Simulation summary

crystal	symmetry	case	method	remark	result
Nb4Mo3Pt	Pmmm	+4.5% biaxial strain in the (001) plane	r2SCAN meta-GGA	without LO-TO splitting	highest optical phonon frequency at Γ 246 cm-1
Rb2ZnNiF6	Fm-3m	-	r2SCAN+U	-	avg. Bader vol. (Rb) 21.2 Å^3; avg. Bader vol. (Zn) 8.5 Å^3; avg. Bader vol. (Ni) 8.8 Å^3; avg. Bader vol. (F) 12.9 Å^3
Ca3Zn(SeO3)4	I4_1/a	-	r2SCAN meta-GGA	-	formation energy relative to the convex hull 0.0 meV atom⁻¹; E_coh 4.43 eV per atom; density 3.56 g/cc
C-type yttria	-	Zn-for-Y substitution	HSE06 hybrid DFT	some electrons of Zn_Y(-3) may be the host's own	metastable trap level Et − Ev (-2/-3) 5.13 eV; metastable trap depth Ec − Et (-2/-3) 0.52 eV
GdPaMn4Si4	P4/mmm	-	r2SCAN meta-GGA	-	m(Gd) 7.14 μB
Cmcm HfGe2(001)/P-3m1 AgScSe2(10-14) Schottky contact	-	-	r2SCAN+rVV10 with HSE06 band edges	this method failed a lab check: a barrier's change between two metals on one substrate	φBn 0.65 eV; φBp 0.70 eV
FeRh2S4 (111)	Fd-3m	terminated by a half layer of Rh, with S beneath	r2SCAN meta-GGA	-	half the trace of the surface stress tensor (tensile positive) -0.7 N/m
Y5Pd4Cu	P4/mmm	-	r2SCAN meta-GGA	-	K0 92 GPa
Rb2GdYSe4	P-3m1	-	r2SCAN+rVV10	-	modulus of the gadolinium nuclear quadrupole coupling e²Qq/h 82.1 MHz; Gd NQR frequency ν_NQR (highest line) 41.0 MHz; principal component of the electric field gradient at the yttrium site 1.46 ×10²¹ V/m²; electric field gradient asymmetry η at the yttrium nucleus 0.00
FeTe6O13	P-1	-	r2SCAN+U	-	C24 -6.1 GPa; C25 9.9 GPa; C26 -12.2 GPa; C34 -10.3 GPa; C35 -11.4 GPa; C36 4.8 GPa
Sc4RhIr2Ga	R-3m	-	r2SCAN meta-GGA	-	K0 145 GPa
Ti3Sb	Pmmn	-	r2SCAN meta-GGA	-	largest sphere-integrated spin magnetic moment 0.84 μB
NaPtRhO4	Imma	-	r2SCAN meta-GGA	-	E_coh (SOC) 4.35 eV per atom
Sc3Pd2Ga3Si	P-62m	-	HSE06 hybrid DFT	doubtful	DOS near EF (about ±0.2 eV) 0.231 states/eV per atom
Ba2Ta6O15(TeO3)2	C2/m	(20-1) surface, ending in half a plane of O over 3 O	r2SCAN meta-GGA	-	surface energy γ 0.9 J/m^2
In3PO4	P6_3	F-for-O substitution, site 6c at 0.13 0.55 0.62	r2SCAN with HSE06 band edges	-	no-phonon line energy for hole trapping by the defect in charge state 0 1.03 eV; relaxation energy E_rel (hole capture, initial charge 0) 0.41 eV; avg. phonon energy (h⁺ capture at q = 0) 25 meV; lower bound on the HR factor for hole capture at charge 0 16.6; classical barrier height Eb for nonradiative h⁺ capture at q = 0 0.23 eV; vertical emission energy for radiative hole capture by the 0 state 0.62 eV